Calculated properties

W6Co6Si [R-3m] was studied in DFT-r2SCAN, where its magnetic moment equals 0.00 μB per formula unit.
orthorhombic Rb2YV5O15 [Cmmm] was studied in PBE+U, where its magnetic moment equals 0.00 μB per formula unit.